DFT results

formula, symmetry, case, functional, remark, heat of solution from its element [eV]
Sb8Te9, R-3m, dilute Zr solute, r2SCAN+rVV10, it replaces Sb; with a chemical potential of -0.02 eV for the replaced atom, -1.87